Simulation summary

Calculations on half-Heusler HfCoBi with DFT (r2SCAN) yield an E_above_hull of 0.0 meV atom⁻¹, a cohesion energy of 4.78 eV/atom, a mass density of 12.74 g/cm3 and a formation energy per atom including spin-orbit coupling of -0.275 eV/atom.

Calculations on BaBeS2 in Ama2, no. 40 with DFT (r2SCAN) yield an E_above_hull of 80 meV atom⁻¹, a cohesion energy of 4.68 eV/atom and a mass density of 3.57 g/cm3.